Calculated properties

We ran r2SCAN+rVV10 on HfSe2 in #166 (remark: without LO-TO splitting) and found that its top zone-centre optical mode is 221 cm-1.
We ran MACE-MPA-0 (machine-learned potential) on Co4PtGe4 in #139 (remark: without LO-TO splitting) and found that its top zone-centre optical mode is 230 cm-1.